DFT results

[r²SCAN+rVV10] monoclinic Ba8 N2 P1 in C2/m: cohesive energy = 3.38 eV/atom, density = 3.35 g/cm³